{"compound": "CdRbCl3", "space_group": "Pnma, no. 62", "system": "Cl monovacancy (V_Cl), 4c lattice site at (0.33, 0.25, 0.5) in reduced coordinates", "method": "r2SCAN+rVV10 with HSE06 band edges", "transition level above valence band (+1/-1) [eV]": 3.67, "transition level below conduction band (+1/-1) [eV]": 1.45}
{"compound": "CrB-type CoTh", "method": "DFT-r2SCAN", "plasma energy [eV]": 5.4, "root mean square Fermi speed [×10⁶ m/s]": 0.59, "states of both spins at Fermi level [per eV per atom]": 0.67, "electron phonon coupling lambda": 0.47, "transport electron phonon coupling": 0.47, "phonon energy below which half of the transport coupling lies [meV]": 10}
{"compound": "baddeleyite (ZrO2)", "system": "F-vacancy pair (F_O–V_Zr)", "method": "DFT-r2SCAN", "remark": "F_O–v_Zr can rearrange into a lower defect", "lowest energy found relative to the nearest pair (charge -3, 4.91 Å apart) [eV]": 0.91, "lowest energy found relative to the nearest pair (charge -3, 5.02 Å apart) [eV]": 0.90}
{"compound": "Cr2CaK3Cl9", "space_group": "P-3m1, no. 164", "method": "r2SCAN+U+rVV10", "mean Bader charge (K) [e]": 0.90, "mean Bader charge (Ca) [e]": 1.56, "mean Bader charge (Cr) [e]": 1.39, "mean Bader charge (Cl) [e]": -0.78}
{"compound": "Hg2Zn6Se5STe2", "space_group": "P1", "system": "close pair", "method": "MACE-MPA-0+D3(BJ) (machine-learned potential)", "interaction energy of the pair (negative for attraction) [eV]": -0.089}
{"compound": "Ga2B3As3Sb2", "space_group": "Imm2, no. 44", "system": "at a pressure of 16 GPa", "method": "DFT-r2SCAN", "lowest optical phonon at the zone centre (negative if imaginary) [cm⁻¹]": 44.56}
{"compound": "ordered GaP0.4As0.6", "space_group": "I-4m2, no. 119", "method": "DFT-PBEsol", "remark": "without LO-TO splitting", "highest zone-center phonon [cm⁻¹]": 356}
{"compound": "HgLuCsTe3", "space_group": "Cmcm, no. 63", "method": "r2SCAN+rVV10", "mean Bader basin volume (Cs) [Å³]": 38.7, "mean Bader basin volume (Lu) [Å³]": 16.1, "mean Bader basin volume (Hg) [Å³]": 26.1, "mean Bader basin volume (Te) [Å³]": 44.7}